Calculations on SrCuCr2O8 (P-1) with r2SCAN meta-GGA yield a maximum phonon frequency of 995 cm⁻¹, a highest Γ-point LO phonon wavenumber of 995 cm⁻¹, a ⟨ω_ph⟩ of 391 cm⁻¹, a Θ_D from the first moment of the phonon DOS of 751 K, a largest gap in the phonon spectrum of 358 cm⁻¹ and a zero-point energy of 72.8 meV atom⁻¹.
Calculations on Mg3MoN3 (No. 63) with r2SCAN meta-GGA (remark: may be too low, without LO-TO splitting) yield a maximum phonon frequency of 828 cm⁻¹.
With r2SCAN meta-GGA, we obtain for Ga2LaO6Y (No. 26) a maximum phonon frequency of 695 cm⁻¹, a ⟨ω_ph⟩ of 328 cm⁻¹, a Θ_D from the first moment of the phonon DOS of 630 K, a largest gap in the phonon spectrum of 0 cm⁻¹, a zero-point energy of 61.1 meV atom⁻¹ and a c_v at 298 K of 0.428 kJ/(kg K).
With r2SCAN meta-GGA, we obtain for FeP4Ru (No. 10) a maximum phonon frequency of 497 cm⁻¹, a ⟨ω_ph⟩ of 320 cm⁻¹, a Θ_D from the first moment of the phonon DOS of 614 K, a largest gap in the phonon spectrum of 0 cm⁻¹, a zero-point energy of 59.5 meV atom⁻¹ and a c_v at 298 K of 0.434 kJ/(kg K).
Calculations on Rb3W2Cl9 (P63/mmc) with r2SCAN+U+rVV10 yield a maximum phonon frequency of 337 cm⁻¹, a ⟨ω_ph⟩ of 145 cm⁻¹, a Θ_D from the first moment of the phonon DOS of 277 K, a largest gap in the phonon spectrum of 41 cm⁻¹, a zero-point energy of 26.9 meV atom⁻¹ and a c_v at 298 K of 0.350 kJ/(kg K).
Calculations on AsAuBa (No. 194) with r2SCAN+rVV10 (remark: may be too low, without LO-TO splitting) yield a maximum phonon frequency of 196 cm⁻¹.
Calculations on Al2O6SrTe (No. 15) with r2SCAN meta-GGA yield a maximum phonon frequency of 896 cm⁻¹, a highest Γ-point LO phonon wavenumber of 893 cm⁻¹, a ⟨ω_ph⟩ of 397 cm⁻¹, a Θ_D from the first moment of the phonon DOS of 762 K, a largest gap in the phonon spectrum of 109 cm⁻¹ and a zero-point energy of 73.9 meV atom⁻¹.
Calculations on F11Nb2Sn (No. 72) with r2SCAN meta-GGA (remark: has imaginary modes; may be too low, without LO-TO splitting) yield a maximum phonon frequency of 660 cm⁻¹.